DFT results

Within r2SCAN, RbV<sub>5</sub>S<sub>8</sub> (space group Cm) (at 300 kelvin) is found to have a wavenumber below which vibrational modes carry 50% of the heat current of 54 cm-1 and a wavenumber below which vibrational modes carry 90% of the heat current of 140 cm-1.

Ca<sub>3</sub>FeN<sub>3</sub> (space group P6<sub>3</sub>/m) (at 600 kelvin) was studied in r2SCAN, where its wavenumber below which vibrational modes carry 50% of the heat current equals 75 cm-1 and its wavenumber below which vibrational modes carry 90% of the heat current equals 184 cm-1.

Cd<sub>2</sub>GeAs<sub>4</sub> (space group Pnma) (at 300 kelvin) was studied in r2SCAN, where its wavenumber below which vibrational modes carry 50% of the heat current equals 25 cm-1 and its wavenumber below which vibrational modes carry 90% of the heat current equals 66 cm-1.

NdScO<sub>3</sub> (space group Pnma) (at 600 kelvin) was studied in r2SCAN, where its wavenumber below which vibrational modes carry 50% of the heat current equals 59 cm-1 and its wavenumber below which vibrational modes carry 90% of the heat current equals 261 cm-1.